First-principles data

- MgCdZn2O4 [P3m1]: PET-OMat-S (machine-learned potential) unit cell volume 107.5 Å³, number of formula units Z 1
- MgAg2SiSSe3 [Cm]: DFT (PBEsol) unit cell volume (16 atoms) 378.0 Å³
- SnIn2S2Te2 [R3m]: DFT-LDA unit cell volume (hexagonal axes) 536.8 Å³, number of formula units Z 3
- CuPSe [Pmn21]: MACE-MPA-0 (machine-learned potential) unit cell volume 108.2 Å³, number of atoms in the cell 6
- NiTc2O8 [P-3]: r2SCANh unit cell volume (11 atoms) 171.6 Å³
- Tm2Te3 [Fddd]: r2SCAN+rVV10 unit cell volume 2640 Å³, number of formula units Z 16, volume per atom 33.00 Å³
- EuSnF7 [P21]: r2SCAN meta-GGA unit cell volume (Z = 2) 279.9 Å³
- Ca2Pd3PtAl4 [P-4m2]: r2SCAN meta-GGA unit cell volume (10 atoms) 188.4 Å³, volume per atom 18.84 Å³
- BaPb2MgO [P4/mmm]: HSE06 hybrid DFT unit cell volume (Z = 1) 136.0 Å³
- K4CdP2 [R-3m]: DFT-LDA unit cell volume (hexagonal axes) 696.6 Å³, number of formula units Z 3
- LaCuIn3 [Fmm2]: vdW-DF-cx unit cell volume 472.6 Å³, number of formula units Z 4
- Sc2ZrC2Bi2 [R3m]: r2SCAN+D4 unit cell volume (hexagonal axes) 422.3 Å³, number of atoms in the cell 21
- Ni2VSb [Fm-3m]: AM05 unit cell volume 213.0 Å³, number of formula units Z 4
- Sr2TaN3 [Cmcm]: r2SCAN meta-GGA unit cell volume 387.6 Å³, number of atoms in the cell 24, volume per atom 16.15 Å³
- Hf3SiO8 [Immm]: revPBE unit cell volume (Z = 2) 281.1 Å³
- SnSiO4 [P21]: BLYP (remark: doubtful: it relaxed to a cell whose proportions differ from the given one's by over 8%) unit cell volume (12 atoms) 190.2 Å³